DFT results

- Cu2MgO4 (space group R3m), at 600 K: r2SCAN meta-GGA Λ<sub>median</sub> of heat-carrying phonons 32 nm, κ-weighted median phonon speed 3.6 km s⁻¹, median τ<sub>ph</sub> (heat carriers) 7.5 ps
- Sr2MnHfO6 (space group I4/m), at 300 K: r2SCAN+U Λ<sub>median</sub> of heat-carrying phonons 3.1 nm, κ-weighted median phonon speed 2.6 km s⁻¹, median τ<sub>ph</sub> (heat carriers) 1.4 ps